First-principles data

Formula  Symmetry  System  Theory  Median MFP of heat-carrying phonons [nm]  Median v_g of heat-carrying phonons [km s⁻¹]  Median phonon lifetime (heat-carrying modes) [ps]
spinel Zr3N4  -  at 600 K  r²SCAN  28  3.9  8.2
CaAg2O4  I41/a  at 600 K  r²SCAN  22  2.9  7.5
Cu2CrSe4  No. 121  at 600 K  r2SCAN+rVV10  21  1.9  10
AgInCr4S8  No. 216  at 600 K  r²SCAN  65  2.6  27
CoSnO3  No. 161  at 300 K  r2SCAN+U  86  3.4  21
Ba2BiFeO6  Fm-3m  at 300 K  r2SCAN+U  15  3.0  6.3
Cu2Ge3O8  C2/m  at 300 K  r²SCAN  63  3.8  14
Al(SO4)F  No. 15  at 600 K  r²SCAN  2.9  3.6  0.97